compound	symmetry	system	functional	remark	result	experiment
Sr2GaAlSe5	Cmc2_1, No. 36	point defect Mg_Ga	r2SCAN+rVV10 with HSE06 band edges	further charges may be stable	(0/-) charge transition level above the VBM 0.40 eV; (0/-) charge transition level below the CBM 1.87 eV	-
tetragonal Cr5Si3	-	-	r2SCAN0	-	a 9.569 Å; c-axis lattice parameter 5.239 Å	a = 9.17, c = 4.636 Å (tetragonal, X-ray diffraction)
BaIn2Sb2	P63/mmc	-	r2SCAN+rVV10	-	Vzz at the Ba nucleus 1.05 ×10²¹ V/m²; EFG asymmetry (Ba) 0.00; absolute value of eQV_zz/h at the barium nucleus 6.02 MHz; highest Ba NQR frequency 3.01 MHz; Vzz at the In nucleus -8.72 ×10²¹ V/m²; EFG asymmetry (In) 0.00	-
SrPt2CuAl	I-4m2, No. 119	-	r2SCAN	-	lightness in the CIE L*a*b* color space 77; a* 0.00; CIE 1976 b* coordinate 3; CIELAB chroma C* 3	-